Simulation summary

brownmillerite Ca2FeGaO5 was studied in r2SCAN+U, where its net magnetization equals 0.0 μB/atom.

Within r2SCAN, AgCo4Rh3 (No. 25) is found to have a net magnetization of 1.3 μB/atom.

CrSbTi (No. 62) was studied in AM05, where its net magnetization equals 0.0 μB/atom.

Within rev-vdW-DF2, NbS6TiV (No. 8) (-2.25% uniaxial strain along [010], other dimensions held) is found to have a net magnetization of 0.2 μB/atom.

Within r2SCAN+U, rubidium ditungstate (Rb2W2O7) (No. 14) is found to have a net magnetization of 0.0 μB/atom.

α-copper(II) iodate was studied in r2SCAN+U, where its net magnetization equals 0.0 μB/atom.

Within r2SCAN, Ba2NNpO3 (No. 71) is found to have a net magnetization of 0.0 μB/atom.

Within r2SCAN+rVV10, potassium permanganate (KMnO4) (No. 62) is found to have a net magnetization of 0.0 μB/atom.

Ag3Cl6I2Mn (No. 12) was studied in r2SCAN+U+rVV10, where its net magnetization equals 0.2 μB/atom.

Within PBEsol, Fe6NiPt5 (No. 71) (+2% biaxial strain in the (100) plane, other dimensions held) is found to have a net magnetization of 1.6 μB/atom.

Within HSE06, Ba2Ni3S5 (Cmmm) is found to have a net magnetization of 0.3 μB/atom.

AgCu(SO4)2 (C2/m) was studied in r2SCAN, where its net magnetization equals 0.0 μB/atom.

Within r2SCAN, BaLu2O4 (No. 62) is found to have a net magnetization of 0.0 μB/atom.

Br5Cu2In6O5 (No. 63) was studied in r2SCAN, where its net magnetization equals 0.0 μB/atom.

Within r2SCAN+rVV10, GePb3S4 (No. 139) is found to have a net magnetization of 0.0 μB/atom.

Within r2SCAN, Ca13F43Sc6 (No. 146) is found to have a net magnetization of 0.0 μB/atom.

Within r2SCAN, NiAl2Cr3S8 (R3m) is found to have a net magnetization of 0.0 μB/atom.

Within r2SCAN, CuLi2Se4U (No. 10) is found to have a net magnetization of 0.0 μB/atom.

Within r2SCAN+rVV10, MnSTe (No. 166) is found to have a net magnetization of 0.0 μB/atom.

Cu3SF (P-1) was studied in r2SCAN+rVV10 (remark: the magnetic order is undecided), where its net magnetization equals 0.1 μB/atom.

Within r2SCAN+U+rVV10, CoI4NaRb (No. 11) is found to have a net magnetization of 0.0 μB/atom.

O4SbTa (No. 60) was studied in r2SCAN, where its net magnetization equals 0.0 μB/atom.

Within r2SCAN+U, Fe2KLiO12Si4 (No. 5) is found to have a net magnetization of 0.0 μB/atom.

Within r2SCAN, La2O5Se2Ta2 (No. 139) is found to have a net magnetization of 0.1 μB/atom.